First-principles data

Crystal & Symmetry & Method & Result \\
\hline
Au$_4$Ag$_2$ZnCd & I4/mmm & HSE06 & unit cell volume 280.2 Å³; number of atoms in the cell 16 \\
Ga6AlP4As3 & R3m & MACE-MPA-0 (machine-learned potential) & unit cell volume (hexagonal axes, 42 atoms) 923.1 Å³ \\
Y6Zn3SiGe2 & C2/m & vdW-DF3-opt1 & unit cell volume 514.0 Å³; number of atoms in the cell 24; volume per atom 21.42 Å³ \\
ordered Sc$_{0.5}$Ga$_{0.5}$N & Cm & HSE06 & unit cell volume (16 atoms) 199.5 Å³; volume per atom 12.47 Å³ \\
Ta$_2$CrCu & P4/mmm & HSE06 & unit cell volume (Z = 1) 59.48 Å³; volume per atom 14.87 Å³ \\
Au$_2$CuSbSe$_4$ & I$\bar{4}$2m & BEEF-vdW & unit cell volume (16 atoms) 433.7 Å³ \\
AsSeCl & P2$_1$/m & HSE06+D3(BJ) & unit cell volume (6 atoms) 141.4 Å³; volume per atom 23.57 Å³ \\
ZnHf(BO3)2 & R-3 & r²SCAN+rVV10 & unit cell volume (hexagonal axes, Z = 3) 292.2 Å³ \\
K$_3$U$_4$O$_{12}$ & R$\bar{3}$m & r²SCAN+U & unit cell volume (hexagonal axes, 57 atoms) 935.4 Å³; volume per atom 16.41 Å³ \\
Hf$_2$Ni & I4/mcm & r2SCAN & unit cell volume 212.6 Å³; number of formula units Z 4 \\
Sc$_2$CoRuC$_4$ & P$\bar{4}$m2 & r2SCAN & unit cell volume 86.62 Å³; number of atoms in the cell 8 \\
MnIrO$_4$ & Cmmm & r²SCAN+U & unit cell volume (Z = 2) 122.8 Å³; volume per atom 10.23 Å³ \\
Li$_3$Cd & Pm$\bar{3}$m & PBE & unit cell volume 74.42 Å³; number of atoms in the cell 4 \\
diiron carbide & I4/mcm & SevenNet-l3i5 (machine-learned potential) & unit cell volume 104.5 Å³; number of atoms in the cell 12 \\
YbNi2Ge2 & I4/mmm & PBEsol & unit cell volume (Z = 2) 156.2 Å³; volume per atom 15.62 Å³ \\
baddeleyite titanium dioxide & - & MACE-MPA-0 (machine-learned potential) & unit cell volume (12 atoms) 119.6 Å³ \\
LiNbCoIn & F$\bar{4}$3m & r2SCAN & unit cell volume (Z = 4) 229.9 Å³ \\
rock-salt zinc telluride & - & PET-OMAD-S (machine-learned potential) & unit cell volume 181.4 Å³; number of atoms in the cell 8 \\
Sr$_2$CO$_4$ & Pnma & r2SCAN & unit cell volume 336.3 Å³; number of atoms in the cell 28 \\
GaAlSe$_3$ & Pnma & r²SCAN+rVV10 & unit cell volume 477.8 Å³; number of atoms in the cell 20 \\
Ba2NbSnO6 & P4/mmm & MACE-MPA-0 (machine-learned potential) & unit cell volume 147.7 Å³; number of atoms in the cell 10 \\
SnGe$_3$Se$_3$Te & Amm2 & LDA & unit cell volume 378.5 Å³; number of formula units Z 2 \\
BaAuAlH6 & F-43m & PBEsol & unit cell volume (Z = 4) 450.4 Å³ \\
Ca$_3$BeN$_2$O & P4/mmm & PBEsol & unit cell volume 97.72 Å³; number of formula units Z 1 \\